DFT results

compound & symmetry & functional & remark & result \\
\hline
Sr$_3$Fe$_2$O$_5$ & No. 71 & PBEsol & other calculations of this phase find no net moment & net moment per formula unit 4.99 μB \\
Ba$_2$CrS$_4$ & No. 62 & r2SCAN & the magnetic order is undecided & net moment 2.00 μB/formula unit \\
NbV2Mn4Ga & I4/mmm & r2SCAN & - & net moment 4.19 μB/formula unit \\
Rh$_2$RuTe$_6$ & No. 8 & r²SCAN+rVV10 & - & magnetic moment 0.00 μB/formula unit \\
Y$_2$Fe$_2$O$_5$ & No. 84 & PBEsol+SOC & another spin order may be lower & magnetic moment 4.00 μB/formula unit \\
TbHTe & P-6m2 & r2SCAN & 4f moments left out & net magnetic moment 0.00 μB/formula unit \\
Pu$_2$Sc$_2$CBi$_2$ & No. 139 & r2SCAN & - & magnetic moment 11.94 μB per formula unit \\
BaAg$_3$Zn$_2$ & No. 63 & r²SCAN+rVV10 & - & total magnetic moment per formula unit 0.00 μB \\
TaRh$_7$ & No. 123 & r2SCAN & the magnetic order is undecided & magnetic moment 0.94 μB/formula unit \\
Dy1 Pt3 Si2 & C2/m & r2SCAN & 4f moments left out & net magnetic moment 0.00 μB per formula unit \\
AgFeO2 & C2/c & r2SCAN & other calculations of this phase find no net moment & net moment 4.95 μB per formula unit \\
YSc$_2$In & No. 119 & r2SCAN & - & total spin moment 2.03 μB per formula unit \\